Simulation summary

compound & space group & case & method & result \\
\hline
Y$_{2}$SnF$_{8}$ & No. 12 & - & r2SCAN meta-GGA & field gradient Vzz (Y) 5.50 ×10²¹ V/m²; field gradient's asymmetry (Y) 0.08; field gradient Vzz (Sn) 4.72 ×10²¹ V/m²; field gradient's asymmetry (Sn) 0.42 \\
Ba$_{4}$InP$_{4}$ & No. 137 & (110) facet, top layer 2 Ba, then 2 P & r2SCAN+rVV10 & tensile surface stress averaged over directions 0.8 N/m \\